Computed values

Formula  Symmetry  Theory  Result
RnF₄ (radon tetrafluoride)  P2₁/c  hybrid DFT (HSE06)  computed least direct gap 4.51 eV; computed band gap with spin-orbit coupling 4.41 eV; computed least direct gap with spin-orbit coupling 4.65 eV
Co2 Ga3  P-3m1  DFT (r2SCAN)  mean interband ε2 from 800 to 2500 nm 25
fcc Al(111)/trigonal MgBr₂(0001) junction  -  r²SCAN+rVV10  shortest distance across 3.68 Å; interface dipole 0.248 eV
Br6 In2 Rb1 Sc1  R-3  r²SCAN+rVV10 shifted to the HSE06 gap  refractive index at long wavelengths 1.97; electronic permittivity 3.88; refractive index at 589 nm 2.05; birefringence at long wavelengths 0.018; birefringence at 589 nm 0.021; Abbe number 15